[DFT (r2SCAN)] Hf2CoCu (Fm-3m): perceptual lightness L* = 74, a* (CIELAB colour) = 4, b* value = 5, C* = 7
[DFT (r2SCAN)] HfVGe (P4/nmm): g(E_F) = 0.40 per eV per atom
[PET-OMAD-S (machine-learned potential)] CuCdHgGaSe4 (I-4): formation enthalpy = -0.40 eV/atom
[r2SCAN+U] Na4Fe3OsO12 (P-1): magnetization M = 0.64 Bohr magnetons per atom
[r2SCAN+rVV10] Sn4GeS6 (Cc): shortest Ge–S bond length = 2.18 Å, shortest Sn–S bond length = 2.52 Å
[DFT (r2SCAN)] YPd2Cu3 (P6/mmm): reflectivity for light of wavelength 450 nm = 53 %, reflectivity for light of wavelength 550 nm = 55 %, reflectivity for light of wavelength 633 nm = 59 %, reflectivity for light of wavelength 650 nm = 60 %
[DFT (r2SCAN)] BaLaMg2In2 (P-3m1): shortest Mg–In bond length = 2.97 Å, shortest La–Mg bond length = 3.37 Å, shortest Ba–In bond length = 3.88 Å
[DFT (r2SCAN)] Li2Pb9(P4O13)2(P2O7)2 (P-1): mean Bader effective charge Q_B of Li = 0.91 e, mean Bader effective charge Q_B of Pb = 1.56 e, mean Bader effective charge Q_B of P = 3.86 e, mean Bader effective charge Q_B of O = -1.55 e
[r2SCAN+U shifted to the HSE06 gap] Y2NiF8 (C2/m): refractive index at 589 nm normal to the ab plane = 1.51, refractive index n_b at 589 nm = 1.53, n_a(589 nm) = 1.56
[DFT (r2SCAN)] BaSrZnO3 (Cmcm): mean Bader basin volume V_Bader of Ba = 25.9 Å^3, mean Bader basin volume V_Bader of Sr = 17.1 Å^3, mean Bader basin volume V_Bader of Zn = 10.9 Å^3, mean Bader basin volume V_Bader of O = 17.7 Å^3
[r2SCAN+U] Mn3Sn(PO4)6 (P1): bulk modulus divided by modulus of rigidity = 1.31, speed of sound (longitudinal) = 6.32 km/s, shear sound velocity = 3.89 km/s, average sound velocity = 4.29 km/s, Debye temperature T_D = 551 K, minimum lattice thermal conductivity = 1.5 W m-1 K-1
[DFT (r2SCAN)] AcBiV2O8 (I-4m2): effective hole mass parallel to the ab plane = 7.7 m₀, c-axis hole mass m_h,c = 2.0 m₀
[DFT (r2SCAN)] Ge7Si25 (P1): single-crystal elastic constant C11 = 188 GPa, single-crystal elastic constant C12 = 29.2 GPa, single-crystal elastic constant C13 = 57.6 GPa, single-crystal elastic constant C22 = 188 GPa, single-crystal elastic constant C23 = 57.6 GPa, single-crystal elastic constant C33 = 159 GPa
[r2SCAN+rVV10] Na2TeI6 (R-3): effective hole mass parallel to the ab plane = 2.9 m₀, c-axis hole mass m_h,c = 1.5 m₀
[DFT (r2SCAN)] K2Np(PO4)2 (P-3): separation of the two highest valence bands in the VBM spin channel = 0.00 eV
[DFT-PBEsol] ZnTa2O6 (C2): shear modulus μ = 54 GPa, E = 139 GPa
[Meep, on r2SCAN] W2Co3P (P63/mmc): polarization contrast ratio of the wire grid at a wavelength of 365 nm = 41.6 dB, TM transmittance of the wire grid at 365 nm = 63 %
[r2SCAN with HSE06 band edges] PtSnTe (Pca21), F on Te's site, in the growth that favours it most (remark: further charges may be stable): E_f(q = +1, E_F = E_VBM) = 1.10 eV, E_f(q = 0, E_F = E_VBM) = 1.26 eV
[r2SCAN+rVV10] bismuth diselenide (C2/m), T = 600 K: median velocity of phonons carrying heat along the worst-conducting direction = 1.0 km/s, median τ of heat-carrying phonons along the direction of lowest κ = 9.9 ps
[DFT (r2SCAN)] Ni9IrZn2 (P4/mmm): reflectivity for light of wavelength 450 nm = 63 %, reflectivity for light of wavelength 550 nm = 68 %, reflectivity for light of wavelength 633 nm = 69 %, reflectivity for light of wavelength 650 nm = 70 %
[DFT (r2SCAN)] CrAu8In2 (Immm): mean Bader effective charge Q_B of Cr = 1.03 e, mean Bader effective charge Q_B of Au = -0.36 e, mean Bader effective charge Q_B of In = 0.93 e
[r2SCAN+rVV10 shifted to the HSE06 gap] Cs2SnS4 (C2/m): refractive index extrapolated to infinite wavelength = 2.03, ε_∞ = 4.11, optical constant n at 589 nm = 2.12, long-wavelength Δn = 0.212, 589 nm birefringence = 0.232, constringence = 15
[r2SCAN+rVV10] HfZr2Se6 (P-3m1): magnetization M = 0.00 Bohr magnetons per atom
[r2SCAN + SOC] V6Ni7 (R-3m): upper bound on (BH)_max = 16 kJ/m³, net spin magnetization = 0.29 T
[r2SCAN+rVV10] KEuBr3 (R-3): m_e* = 0.38 m₀
[DFT (r2SCAN)] YCuGa4 (Cmcm): atomic volume = 17.4 Å3/atom
[SevenNet-0+D3(BJ) (machine-learned potential)] ordered Cd0.5Hg0.5S (I-42d), biaxial ε_∥ = +1%, (100) plane: minimum optical phonon frequency ω_min at the Γ point (imaginary modes negative) = 25.66 cm^-1
[optB88-vdW] HfZrS2Se2 (C2/m), two-dimensional structure, thickness of 2 layers: E_vac − E_CBM = 5.39 eV
[r2SCAN+U] CdMoO2(PO4) (P21/c): magnetization M = 0.00 Bohr magnetons per atom
[DFT (r2SCAN)] Ba5SrAg2 (Immm): Drude plasma energy ħΩ_p = 2.18 eV, Fermi-surface rms average of v_F = 3.28 ×10⁵ m/s, product of electrical resistivity ρ and carrier mean free path λ = 36.6 ×10⁻¹⁶ Ω m², lowest Drude plasma frequency = 1.76 eV, ħω_p (max) = 2.39 eV, product of bulk resistivity and mean free path (ρ_0λ) along the optimal axis = 30.8 ×10⁻¹⁶ Ω m²
[DFT (r2SCAN)] Sc2Co3Rh (P63/mmc): unscreened intraband plasma energy = 2.64 eV, lowest plasmon energy = 10.06 eV, opaque-surface solar absorptance α_sol = 40 %, daylight transmittance of a 10 nm film = 17 %, hyperbolic spectral bandwidth Δ(ħω) = 0.00 eV, interband ε_2 averaged over 800–2500 nm = 45
[DFT-PBEsol] Co2Ni2Cu, (10-10) film, about 8 Å thick (on the ordered crystal's own axes), with Pt for the outermost Ni: magnetization M = 0.90 Bohr magnetons per atom